Simulation summary

Calculations on BaSe3 (Cmcm) with PET-OMat-S+D3(BJ) (machine-learned potential) yield a cell volume V of 528.6 Å³ and a number of formula units Z of 4.
With r2SCAN, we obtain for SnS2 (Fd-3m) a conventional cell volume (48 atoms) of 1135 Å³.
Calculations on trigonal RbSrInCl6 (rubidium strontium indium chloride) (P-31c) with r2SCAN+rVV10 yield a cell volume of 586.4 Å³ and a number of formula units Z of 2.
With r2SCAN, we obtain for orthorhombic Fr8HfZrTe8 (francium hafnium zirconium telluride) (Amm2) a conventional cell volume of 1948 Å³ and a number of formula units Z of 2.
With PBEsol, we obtain for YRhPO (P4/nmm) a cell volume V (8 atoms) of 120.8 Å³ and a volume per atom of 15.10 Å³.
Calculations on orthorhombic strontium trisulfide (Aea2) with r2SCAN yield a cell volume V of 403.0 Å³ and a number of formula units Z of 4.
With r2SCAN, we obtain for MgHfMn2 (I4/mmm) a unit cell volume (8 atoms) of 142.5 Å³ and a volume per atom of 17.81 Å³.
Calculations on orthorhombic BaCu2GeSe2S2 (Ama2) with r2SCAN yield a unit cell volume (Z = 4) of 761.3 Å³.
Calculations on orthorhombic C8H10 (Pbca) with r2SCAN+D3(BJ) (remark: doubtful: two programs disagree under rVV10) yield a conventional cell volume of 651.8 Å³, a number of atoms in the cell of 72 and a volume per atom of 9.053 Å³.
With r2SCAN+D4, we obtain for orthorhombic Cu2SiS3 (Cmc2_1) a unit cell volume of 413.4 Å³ and a number of atoms in the cell of 24.
With r2SCAN+U, we obtain for monoclinic MnPa2O6 (manganese protactinium oxide) (C2/c) a conventional cell volume of 454.0 Å³ and a number of atoms in the cell of 36.
Calculations on rhombohedral Zn5S2SeTe2 (R3m) with r2SCAN yield a unit cell volume (hexagonal axes) of 710.8 Å³ and a number of formula units Z of 3.
With r2SCAN, we obtain for orthorhombic LiSc2O3 (lithium scandium oxide) (Cmmm) a cell volume V (Z = 4) of 244.1 Å³.
Calculations on Nb2Au (I4/mcm) with SevenNet-l3i5 (machine-learned potential) yield a volume of the conventional unit cell (Z = 4) of 229.9 Å³.
Calculations on hexagonal Zr-Ti-Sn-Ga compound Zr3Ti3Sn2Ga (P-62m) with HSE06 yield a volume of the conventional unit cell (9 atoms) of 179.6 Å³.
With r2SCAN, we obtain for monoclinic CsAgF5 (cesium silver fluoride) (C2/m) a volume of the unit cell (Z = 2) of 250.1 Å³.
Calculations on Ca2CdC3N6 (C2/m) with PBEsol yield a cell volume (Z = 2) of 332.6 Å³ and a volume per atom of 13.86 Å³.
Calculations on Sc2SiO5 (P-1) with r2SCAN yield a cell volume V (32 atoms) of 370.9 Å³ and a volume per atom of 11.59 Å³.
With MACE-MPA-0 (machine-learned potential), we obtain for tetragonal Zr-Mn-Rh compound Zr2MnRh (P4/mmm) a cell volume of 67.77 Å³ and a number of formula units Z of 1.
Calculations on orthorhombic FeTeS (Pmn2_1) with AM05 yield a unit cell volume (Z = 2) of 100.9 Å³.
With HSE03+SOC, we obtain for NiO2F (C2221) a volume of the conventional unit cell of 156.8 Å³, a number of formula units Z of 4 and a volume per atom of 9.799 Å³.
With r2SCAN+rVV10, we obtain for cubic zirconium dodecaboride (Fm-3m) a volume of the unit cell of 403.0 Å³ and a number of atoms in the cell of 52.
With PBE, we obtain for SiGe (P-6m2) a volume of the unit cell of 88.31 Å³ and a number of formula units Z of 2.
With vdW-DF2, we obtain for hexagonal Ru-Pb compound RuPb8 (P-62m) a unit cell volume of 298.6 Å³, a number of atoms in the cell of 9 and a volume per atom of 33.18 Å³.
With PBE, we obtain for trigonal HfZrCrN3 (hafnium zirconium chromium nitride) (P3m1) a unit-cell volume of 65.03 Å³ and a number of formula units Z of 1.
With r2SCAN, we obtain for monoclinic Cd3IrO6 (cadmium iridium oxide) (P2_1/c) a volume of the unit cell of 247.6 Å³, a number of formula units Z of 2 and a volume per atom of 12.38 Å³.
Calculations on rhombohedral Ga3AlN2P2 (R3m) with PET-OMAD-S (machine-learned potential) yield a volume of the unit cell (hexagonal axes) of 370.9 Å³ and a number of formula units Z of 3.
With PET-OMat-S (machine-learned potential), we obtain for monoclinic CrReS4 (chromium rhenium sulfide) (P2/m) a unit cell volume (Z = 1) of 96.05 Å³ and a volume per atom of 16.01 Å³.
With PBEsol, we obtain for orthorhombic FeNiB (iron nickel boride) (Ima2) a unit cell volume of 103.6 Å³, a number of formula units Z of 4 and a volume per atom of 8.630 Å³.
With r2SCAN, we obtain for Sc4Co3Cd3 (P4/mmm) a unit-cell volume of 179.3 Å³ and a number of formula units Z of 1.
Calculations on cubic Cr-Mg compound CrMg6 (Fm-3m) with HSE06 (remark: not the ground state) yield a volume of the unit cell (28 atoms) of 665.7 Å³ and a volume per atom of 23.78 Å³.
Calculations on orthorhombic Na2GeO2 (P2_12_12_1) with PBEsol yield a volume of the conventional unit cell (Z = 4) of 295.1 Å³.